First-principles data

ZrOF2 (space group C2/m, monoclinic); PBE; magnetic moment per atom: 0.00 μB/atom
RhPd7Se (space group Amm2); PBE; magnetic moment per atom: 0.00 μB/atom
AlGeS3 (space group R-3); r²SCAN+D4; magnetic moment per atom: 0.00 μB/atom
KCa2(HPO4)(H2PO4)3·2H2O (space group P1, triclinic); r²SCAN; magnetic moment per atom: 0.00 μB/atom
BaSiO3 (space group Pnma, orthorhombic); r²SCAN+rVV10; magnetic moment per atom: 0.00 μB/atom
Be4AlAsSe4 (space group I-4); r²SCAN+rVV10; magnetic moment per atom: 0.00 μB/atom
NaLaSiO4 (space group Pnma); r²SCAN; magnetic moment per atom: 0.00 μB/atom
LiScSe2 (space group I41/amd, tetragonal); r²SCAN+rVV10; magnetic moment per atom: 0.00 μB/atom
Sn2SbTe (space group R-3m, rhombohedral); r²SCAN; magnetic moment per atom: 0.00 μB/atom
SrDyAlO4 (space group I4mm); r²SCAN (remark: 4f moments left out); magnetic moment per atom: 0.00 μB/atom
Ti3BPb (space group Pm-3m, cubic), keeping the Sc3BPb lattice; LDA (VWN); magnetic moment per atom: 0.00 μB/atom
Sn3TaS2 (space group R3m, rhombohedral); optB86b-vdW; magnetic moment per atom: 0.00 μB/atom
KCuNiO3 (space group P4122); r²SCAN; magnetic moment per atom: 0.00 μB/atom
RbClO4 (space group P-3m1, trigonal); r²SCAN+rVV10; magnetic moment per atom: 0.00 μB/atom
Ti4Co2AgIn4 (space group P2/m, monoclinic); r²SCAN; magnetic moment per atom: 0.00 μB/atom
Sr2Pd2Zn (space group Immm); r²SCAN; magnetic moment per atom: 0.00 μB/atom